Calculated properties

[r²SCAN] RuSi2Ti2 (Immm, #71): volume of the conventional unit cell (10 atoms) = 146.6 Å³, volume per atom = 14.66 Å³
[SevenNet-l3i5 (machine-learned potential)] LiSnN (P63mc): unit-cell volume = 91.95 Å³, number of formula units Z = 2
[Stillinger-Weber (force field)] Cd2Zn2S3Te (P3m1): unit cell volume = 194.9 Å³, number of formula units Z = 1, volume per atom = 24.36 Å³
[r²SCAN] NaZnTeH (R-3m): unit cell volume (hexagonal axes) = 518.9 Å³, number of atoms in the cell = 24, volume per atom = 21.62 Å³
[MS-PBEl] Al2CaPt3 (P6/mmm, #191): unit cell volume (6 atoms) = 105.5 Å³
[HSE06] Cs3K3SSe3Te2 (R3, #146): cell volume V (hexagonal axes, 36 atoms) = 1556 Å³, volume per atom = 43.23 Å³
[r²SCAN] O9P3Ru (P2_1/c, #14): unit cell volume (Z = 4) = 785.2 Å³
[Tersoff (force field)] GeSi (Cm, #8): cell volume = 340.4 Å³, number of formula units Z = 8, volume per atom = 21.27 Å³
[r²SCAN] Cu5RuZr6 (Cmmm, #65): conventional cell volume = 415.7 Å³, number of atoms in the cell = 24, volume per atom = 17.32 Å³
[r²SCAN+rVV10] PPaRh (P6_3/mmc, #194): unit cell volume (6 atoms) = 109.1 Å³
[r²SCAN] In4GaAl3As8 (P-4m2): unit cell volume = 407.9 Å³, number of atoms in the cell = 16
[LDA] TeZn (F-43m, #216): unit-cell volume (8 atoms) = 215.6 Å³
[BEEF-vdW] Ag6BMg2 (Fm-3m, #225): unit cell volume (Z = 4) = 639.1 Å³, volume per atom = 17.75 Å³
[MACE-MPA-0 (machine-learned potential)] GeNi8Si7 (Cm, #8): conventional cell volume = 392.9 Å³, number of atoms in the cell = 32, volume per atom = 12.28 Å³
[PBE+D3(BJ)] Ce2O2Te (I4/mmm, #139): cell volume (Z = 2) = 202.9 Å³
[PET-MAD-S 1.6 (machine-learned potential)] Mg5SSe3Te (Cm, #8): unit-cell volume (20 atoms) = 537.8 Å³